Task: estimate the r2SCAN result for Zn7S2Se2Te3 in C2/m.
Answer: unit cell volume 571.2 Å³, number of formula units Z 2 and volume per atom 20.40 Å³

Task: estimate the r²SCAN+U+rVV10 result for Ge2Te3 in P-31m.
Answer: unit-cell volume (10 atoms) 294.9 Å³

Task: estimate the PBEsol result for WSiC2 in P63mc.
Answer: cell volume V (Z = 2) 92.23 Å³

Task: estimate the r²SCAN+rVV10 result for Ca2MgZn3 in R-3m.
Answer: unit cell volume (hexagonal axes) 381.8 Å³ and number of formula units Z 3

Task: estimate the r²SCAN+rVV10 result for CsSeS3 in P1.
Answer: unit cell volume (Z = 2) 317.1 Å³ and volume per atom 31.71 Å³

Task: estimate the r2SCAN result for AlLaO3 in Imma.
Answer: volume of the unit cell 218.2 Å³ and number of atoms in the cell 20

Q: What does PBEsol give for Ga2ZnS4 in Cccm?
A: The unit cell volume (28 atoms) is 538.7 Å³ and the volume per atom is 19.24 Å³.

Task: estimate the PBEsol result for Ti3MnO8 in Cm.
Answer: cell volume V 275.6 Å³ and number of formula units Z 2